formula  symmetry  system  functional  remark  result
monoclinic Li$_{5}$BrCl$_{4}$  No. 12  -  r2SCAN shifted to the HSE06 gap  -  direct absorption edge (α = 1 μm⁻¹) 7.16 eV; computed onset–gap separation (E$_{onset}$ − E$_{gap}$) 0.35 eV; direct absorption edge (α = 10 μm⁻¹) 7.75 eV; linear absorption coefficient (direct transitions, 589 nm) 0.00 per μm; ideal solar cell efficiency η (thickness L = 0.5 μm, direct absorption) 0.0 %
tetragonal IrCoAl$_{2}$  No. 123  (110) face, 4.1 Å thick film  DFT-r2SCAN  -  computed bandgap 0.00 eV
NaLi2CoF6  R3  -  DFT-HSE06  -  computed highest occupied to lowest unoccupied eigenvalue gap 3.837 eV; largest on-site spin moment 3.307 Bohr magnetons
antiperovskite Fe3SnC  Pm-3m  -  DFT-r2SCAN  -  CIE L* 73; CIE a* 0.00; CIELAB b* 0.00; C*$_{ab}$ 0.00
trigonal SrB$_{12}$H$_{12}$  No. 159  (11$\bar{2}$0) face, top layer H (out of BH$_{2}$), then H (out of BH), H, B (out of BH), H, B, B, BH (out of BH$_{2}$) and BH, from the bulk band edges  DFT-HSE06  -  conduction band minimum below the vacuum level 1.45 eV
Sc2Cu2Sb  P4/mbm  -  DFT-r2SCAN  -  worst-axis ρ$_{0λ}$ 46.6 ×10⁻¹⁶ Ω m²
cubic Sr(NO$_{3}$)$_{2}$  No. 205  Er replacing Sr  r2SCAN with HSE06 band edges  further charges may be stable; 4f levels left out  charge-state transition level (1+/0) referenced to the VBM 4.13 eV; charge-state transition level (1+/0) under the CBM 1.75 eV; charge-state transition level (0/1−) referenced to the VBM 4.99 eV; charge-state transition level (0/1−) under the CBM 0.89 eV
orthorhombic Sr$_{2}$ZnAs$_{2}$  No. 72  temperature: 600, bands: hse06, carriers: holes, doping: 19  AMSET without the carriers' screening of phonons (r2SCAN's bands fitted to HSE06's, with spin-orbit coupling)  -  hole mobility at 600 K (AMSET) 14 cm² V⁻¹ s⁻¹; hole drift mobility along the second-best axis at T = 600 K from AMSET 14 cm² V⁻¹ s⁻¹; POP share of the total hole scattering rate at 600 K (pure crystal) 99 %; inverse hole lifetime due to polar phonons in the impurity-free crystal at 600 K 177.0 per ps; hole mobility at p = 10¹⁹ cm⁻³ and 600 K (AMSET) 13 cm² V⁻¹ s⁻¹; AMSET electrical conductivity at 600 K for a hole concentration of 10¹⁹ cm⁻³ 21 S/cm